1. Al₃AuSr (I4mm): r²SCAN zz component of the Sr electric-field-gradient tensor in its principal axis system 3.84 ×10²¹ V/m², η_Q(Sr) 0.00, Sr NQCC (absolute value) 28.4 MHz, highest nuclear quadrupole resonance frequency of strontium 4.73 MHz
2. Pt₂BaGe (Pmmn): r²SCAN zz component of the Ba electric-field-gradient tensor in its principal axis system -16.2 ×10²¹ V/m², η_Q(Ba) 0.15, Ba NQCC (absolute value) 92.5 MHz, highest nuclear quadrupole resonance frequency of barium 46.5 MHz, zz component of the Ge electric-field-gradient tensor in its principal axis system 4.80 ×10²¹ V/m², η_Q(Ge) 0.03
3. Y5Mg4Zn (P4/mmm): r²SCAN zz component of the Zn electric-field-gradient tensor in its principal axis system -0.65 ×10²¹ V/m², η_Q(Zn) 0.00, Zn NQCC (absolute value) 1.91 MHz, highest nuclear quadrupole resonance frequency of zinc 0.572 MHz
4. Sc4AgInGa2 (R-3m): r²SCAN zz component of the Ga electric-field-gradient tensor in its principal axis system 1.17 ×10²¹ V/m², η_Q(Ga) 0.00, Ga NQCC (absolute value) 4.86 MHz, highest nuclear quadrupole resonance frequency of gallium 2.43 MHz
5. CaGaP (Pnma): r²SCAN zz component of the Ca electric-field-gradient tensor in its principal axis system 1.66 ×10²¹ V/m², η_Q(Ca) 0.16, Ca NQCC (absolute value) 1.64 MHz, highest nuclear quadrupole resonance frequency of calcium 0.350 MHz, zz component of the Ga electric-field-gradient tensor in its principal axis system 7.03 ×10²¹ V/m², η_Q(Ga) 0.52
6. Sn₄CaSe₅ (Immm): r2SCAN+rVV10 zz component of the Ca electric-field-gradient tensor in its principal axis system 0.32 ×10²¹ V/m², η_Q(Ca) 0.61, Ca NQCC (absolute value) 0.312 MHz, highest nuclear quadrupole resonance frequency of calcium 0.064 MHz
7. C₁₆H₁₈Cs₂N₄O₁₂V₂ (P1̄): r2SCAN+rVV10 zz component of the Cs electric-field-gradient tensor in its principal axis system -9.69 ×10²¹ V/m², η_Q(Cs) 0.54, Cs NQCC (absolute value) 0.803 MHz, highest nuclear quadrupole resonance frequency of cesium 0.167 MHz, zz component of the V electric-field-gradient tensor in its principal axis system -5.90 ×10²¹ V/m², η_Q(V) 0.56
8. Pt₂Ni₅Co₂ (C2/m): r²SCAN zz component of the Co electric-field-gradient tensor in its principal axis system -4.95 ×10²¹ V/m², Co NQCC (absolute value) 50.3 MHz, highest nuclear quadrupole resonance frequency of cobalt 10.6 MHz